Simulation summary

CdAg<sub>4</sub> (I4/m) by r2SCAN+rVV10 -> elongation of the Wulff shape 1, equilibrium morphology flatness 1, surface energy weighted by Wulff facet area fractions 1.20 J m⁻², 5 nm particle formation energy 0.119 eV per atom, ECS sphericity 0.95
2Ha-tantalum(IV) selenide by r2SCAN+rVV10 -> elongation of the Wulff shape 1, dominant facet family's share of the equilibrium crystal shape (ECS) area 70 %
Sc<sub>4</sub>SbTe<sub>4</sub> (C2/m) by r2SCAN meta-GGA -> elongation of the Wulff shape 1.04, equilibrium morphology flatness 1.283, dominant facet family's share of the equilibrium crystal shape (ECS) area 51 %, surface energy weighted by Wulff facet area fractions 0.40 J m⁻², 5 nm particle formation energy -1.270 eV per atom, ECS sphericity 0.84
orthorhombic perovskite lanthanum scandium oxide by r2SCAN meta-GGA -> elongation of the Wulff shape 1.02, equilibrium morphology flatness 1.02, dominant facet family's share of the equilibrium crystal shape (ECS) area 59 %, surface energy weighted by Wulff facet area fractions 1.275 J m⁻², 5 nm particle formation energy -3.696 eV per atom, ECS sphericity 0.93